First-principles data

DFT (PBEsol) gives MnNa3H6 (R-3) a unit cell volume (hexagonal axes) of 316.4 Å³ and a number of formula units Z of 3.
DFT (r2SCAN) gives aluminium oxide (P-31m) a unit cell volume (Z = 4) of 210.6 Å³ and a volume per atom of 10.53 Å³.
DFT (r2SCAN) predicts that Tl2Li2SiS4 (C222) has a unit cell volume (18 atoms) of 403.9 Å³.
PET-OMat-S (machine-learned potential) gives InAlB2N4 (Pmm2) a unit cell volume of 73.42 Å³ and a number of formula units Z of 1.
DFT (PBE) gives B2 RuAl (Pm-3m) a unit cell volume (2 atoms) of 27.09 Å³.
DFT-LDA gives PtZrGe (F-43m) a unit cell volume of 225.7 Å³, a number of atoms in the cell of 12 and a volume per atom of 18.81 Å³.
r²SCAN+rVV10 predicts that K2GeTe4 (P21/c) has a unit cell volume of 1027 Å³, a number of atoms in the cell of 28 and a volume per atom of 36.69 Å³.
MACE-MPA-0 (machine-learned potential) predicts that Co6ZrSi6 (P6/mmm) has a unit cell volume of 156.7 Å³ and a number of formula units Z of 1.
DFT (PBEsol) gives AgYSe2 (P-3m1) a unit cell volume (4 atoms) of 91.62 Å³.
PET-MAD-S 1.6 (machine-learned potential) predicts that SrHfF6 (R-3) has a unit cell volume (hexagonal axes, Z = 3) of 512.0 Å³.
PET-OMat-S (machine-learned potential) predicts that SnCoTh (P-62m) has a unit cell volume of 191.2 Å³ and a number of atoms in the cell of 9.
DFT (r2SCAN) predicts that InPu2Si (P4/mmm) (remark: not the ground state) has a unit cell volume (4 atoms) of 95.13 Å³.
DFT (PBE) gives Ga3Ni2Li3 (I-42d) a unit cell volume of 413.4 Å³, a number of formula units Z of 4 and a volume per atom of 12.92 Å³.
DFT (r2SCAN) gives MgCu2O4 (Fd-3m) a unit cell volume of 570.6 Å³ and a number of atoms in the cell of 56.
r²SCAN+rVV10 gives ordered Rb0.5Na2.5Bi (Immm) a unit cell volume of 614.2 Å³ and a number of atoms in the cell of 16.
SevenNet-0 (machine-learned potential) gives InCu4Au (F-43m) a unit cell volume of 345.8 Å³, a number of atoms in the cell of 24 and a volume per atom of 14.41 Å³.
hybrid DFT (HSE06) gives Li3PO4 (P-43m) a unit cell volume of 122.7 Å³, a number of atoms in the cell of 8 and a volume per atom of 15.34 Å³.
DFT (r2SCAN) predicts that CuPtCaSi2 (I-4m2) has a unit cell volume (10 atoms) of 167.4 Å³.
DFT (r2SCAN) predicts that SnPt4Sr (F-43m) has a unit cell volume of 456.5 Å³ and a number of atoms in the cell of 24.
PET-OMAD-S (machine-learned potential) predicts that Cu4RbS3 (P4/mmm) has a unit cell volume (Z = 1) of 138.7 Å³.
r²SCAN+D3(BJ) predicts that BTe (P-3m1) has a unit cell volume (Z = 2) of 84.28 Å³.
DFT (r2SCAN) gives CaZr(SO4)3 (R3c) a unit cell volume (hexagonal axes) of 1654 Å³ and a number of atoms in the cell of 102.
PET-OMat-S (machine-learned potential) gives rock-salt chromium mononitride (Fm-3m) (remark: not the ground state) a unit cell volume (8 atoms) of 70.35 Å³.
DFT (r2SCAN) gives AlThSi2 (P-3m1) a unit cell volume (Z = 2) of 166.8 Å³.
MACE-MPA-0 (machine-learned potential) predicts that LaAl4ScO9 (Cm) has a unit cell volume of 332.2 Å³ and a number of atoms in the cell of 30.
DFT (r2SCAN) gives Ni2AlO4 (Cmmm) a unit cell volume (14 atoms) of 131.2 Å³ and a volume per atom of 9.370 Å³.
EAM (force field) predicts that TaTi2Fe (Ama2) (remark: doubtful: it relaxed to a cell whose proportions differ from the given one's by over 8%) has a unit cell volume (16 atoms) of 261.7 Å³ and a volume per atom of 16.35 Å³.
DFT (PBEsol) gives GaRhRuNb (F-43m) a unit cell volume of 232.3 Å³ and a number of atoms in the cell of 16.
rev-vdW-DF2 gives Sn2ZrSe6 (P-3m1) a unit cell volume of 233.7 Å³, a number of formula units Z of 1 and a volume per atom of 25.97 Å³.
DFT (r2SCAN) gives Ca4Ag3Ge (R-3m) a unit cell volume (hexagonal axes, 24 atoms) of 590.9 Å³.
SevenNet-l3i5 (machine-learned potential) gives Mn4MgO8 (R-3m) a unit cell volume (hexagonal axes) of 461.8 Å³ and a number of atoms in the cell of 39.
r²SCAN+U predicts that TcMnI2Br4 (C2) has a unit cell volume of 536.0 Å³ and a number of formula units Z of 2.